DFT results

| Compound | Symmetry | Method | Small-sphere absorption in water over the 400–700 nm range [μm²/μm³] | Small-sphere absorption in water over the 700–1350 nm range [μm²/μm³] |
|---|---|---|---|---|
| Au₄Bi₃Sb | Pm3̄m | r2SCAN+rVV10 | 6.9 | 2.2 |